{"compound": "tetragonal Ba2Pd3AuBi4", "space_group": "P-4m2", "method": "r2SCAN+rVV10", "interband ε2 (3 eV)": 8.7, "interband ε2 (5 eV)": 6.9}
{"compound": "BaAg10Zn2", "space_group": "Fmmm", "method": "r²SCAN", "interband ε2 (0.5 eV)": 107, "interband ε2 (0.75 eV)": 64, "interband ε2 (1 eV)": 51, "interband ε2 (1.25 eV)": 40, "interband ε2 (1.5 eV)": 24, "interband ε2 (2 eV)": 9.2}
{"compound": "rhombohedral La4Ag2ZnAl", "space_group": "R-3m", "method": "r²SCAN", "interband ε2 (3 eV)": 8.5, "interband ε2 (5 eV)": 6.7}
{"compound": "trigonal MgGeP", "space_group": "P-3m1", "method": "r²SCAN", "interband ε2 (3 eV)": 6.2, "interband ε2 (5 eV)": 12}
{"compound": "orthorhombic La7Sn3N2", "space_group": "Cmmm", "method": "r²SCAN", "interband ε2 (0.5 eV)": 41, "interband ε2 (0.75 eV)": 28, "interband ε2 (1 eV)": 22, "interband ε2 (1.25 eV)": 17, "interband ε2 (1.5 eV)": 16, "interband ε2 (2 eV)": 16}
{"compound": "KNp2Se6", "space_group": "Immm", "method": "r2SCAN+rVV10", "interband ε2 (3 eV)": 3.7, "interband ε2 (5 eV)": 6.1}
{"compound": "tetragonal Rh4ZnGe2", "space_group": "P4/mmm", "method": "r²SCAN", "interband ε2 (0.5 eV)": 17, "interband ε2 (0.75 eV)": 14, "interband ε2 (1 eV)": 15, "interband ε2 (1.25 eV)": 16, "interband ε2 (1.5 eV)": 17, "interband ε2 (2 eV)": 15}
{"compound": "Ca3AuZn2", "space_group": "P4/mmm", "method": "r²SCAN", "interband ε2 (3 eV)": 6.5, "interband ε2 (5 eV)": 4.9}
{"compound": "monoclinic Ba3Cu2Sb4", "space_group": "C2/m", "method": "r2SCAN+rVV10", "interband ε2 (3 eV)": 10, "interband ε2 (5 eV)": 7.0}
{"compound": "tetragonal Sr2Au3ZnGe4", "space_group": "P-4m2", "method": "r²SCAN", "interband ε2 (0.5 eV)": 86, "interband ε2 (0.75 eV)": 36, "interband ε2 (1 eV)": 24, "interband ε2 (1.25 eV)": 20, "interband ε2 (1.5 eV)": 16, "interband ε2 (2 eV)": 11}
{"compound": "tetragonal Y3PdAl2", "space_group": "P4/mmm", "method": "r²SCAN", "interband ε2 (3 eV)": 13, "interband ε2 (5 eV)": 6.8}
{"compound": "tetragonal HfPt5Au2", "space_group": "I4/mmm", "method": "r²SCAN", "interband ε2 (3 eV)": 15, "interband ε2 (5 eV)": 9.1}
{"compound": "tetragonal Mg4SnSb", "space_group": "P4/mmm", "method": "r²SCAN", "interband ε2 (0.5 eV)": 22, "interband ε2 (0.75 eV)": 4.7, "interband ε2 (1 eV)": 1.3, "interband ε2 (1.25 eV)": 1.4, "interband ε2 (1.5 eV)": 1.5, "interband ε2 (2 eV)": 3.0}
{"compound": "orthorhombic Ca3Mg2Ga", "space_group": "Cmmm", "method": "r²SCAN", "interband ε2 (3 eV)": 6.3, "interband ε2 (5 eV)": 2.8}
{"compound": "rhombohedral Sr6Mg7", "space_group": "R-3m", "method": "r²SCAN", "interband ε2 (3 eV)": 3.6, "interband ε2 (5 eV)": 2.0}
{"compound": "monoclinic Y4Te5Se", "space_group": "C2/m", "method": "r2SCAN+rVV10", "interband ε2 (0.5 eV)": 0.14, "interband ε2 (0.75 eV)": 0.13, "interband ε2 (1 eV)": 0.08, "interband ε2 (1.25 eV)": 0.09, "interband ε2 (1.5 eV)": 0.12, "interband ε2 (2 eV)": 4.9}
{"compound": "CoNi2AgN", "space_group": "P4/mmm", "method": "r²SCAN", "interband ε2 (0.5 eV)": 48, "interband ε2 (0.75 eV)": 28, "interband ε2 (1 eV)": 28, "interband ε2 (1.25 eV)": 23, "interband ε2 (1.5 eV)": 16, "interband ε2 (2 eV)": 14}
{"compound": "tetragonal Ca2AuGe", "space_group": "P4/mmm", "method": "r²SCAN", "interband ε2 (3 eV)": 6.2, "interband ε2 (5 eV)": 4.5}
{"compound": "rhombohedral BaGa2Sb2", "space_group": "R-3m", "method": "r2SCAN+rVV10", "interband ε2 (0.5 eV)": 2.5, "interband ε2 (0.75 eV)": 2.5, "interband ε2 (1 eV)": 3.4, "interband ε2 (1.25 eV)": 5.2, "interband ε2 (1.5 eV)": 9.5, "interband ε2 (2 eV)": 15}
{"compound": "W3MoAl", "space_group": "C2/m", "method": "r²SCAN", "interband ε2 (3 eV)": 24, "interband ε2 (5 eV)": 19}
{"compound": "Sc2MgHg", "space_group": "Fm-3m", "method": "r²SCAN", "interband ε2 (3 eV)": 10, "interband ε2 (5 eV)": 7.0}
{"compound": "tetragonal CaPdZnSn2", "space_group": "I-4m2", "method": "r²SCAN", "interband ε2 (3 eV)": 14, "interband ε2 (5 eV)": 6.7}
{"compound": "hexagonal Hf3Cu4Sn2", "space_group": "P-62m", "method": "r²SCAN", "interband ε2 (0.5 eV)": 40, "interband ε2 (0.75 eV)": 29, "interband ε2 (1 eV)": 24, "interband ε2 (1.25 eV)": 24, "interband ε2 (1.5 eV)": 24, "interband ε2 (2 eV)": 24}
{"compound": "orthorhombic La5RhIn2", "space_group": "Pbam", "method": "r²SCAN", "interband ε2 (0.5 eV)": 72, "interband ε2 (0.75 eV)": 50, "interband ε2 (1 eV)": 33, "interband ε2 (1.25 eV)": 28, "interband ε2 (1.5 eV)": 21, "interband ε2 (2 eV)": 18}